DFT results

compound & symmetry & case & theory & calculated band gap [eV] & measured \\
\hline
Ta2Be & I4/mcm & - & r2SCAN & 0.00 & - \\
HfNiPd2 & P6_3/mmc, hexagonal & - & r2SCAN & 0.00 & - \\
AuAlS2 & C2/c, monoclinic & - & evGW0@PBEsol & 1.33 & - \\
HgZn3S2Se2 & Pm, monoclinic & +2% uniaxial strain along [100] & HSE06 & 1.73 & - \\
pyrochlore Bi2Sn2O7 & - & - & HSE06 with spin-orbit coupling & 3.36 & Bi2Sn2O7 (phase not stated): optical gap = 2.75 eV (Tauc plot, hydrothermal powder, UV-vis diffuse reflectance) \\
Ti15Sn4TcO40 & P-1, triclinic & - & HSE06 & 2.70 & - \\
HfSn3Se8 & P-3m1, trigonal & - & vdW-DF-cx & 0.17 & - \\
CsK2P2 & C2/m, monoclinic & - & r2SCAN+rVV10 & 0.00 & - \\